First-principles data

a-B16Co57Ni27 by r2SCAN meta-GGA (remark: a learned potential made the glass; some cells are partly ordered; this method failed its lab check) => vibrational thermal conductivity at 300 K 0.93 W/(m K)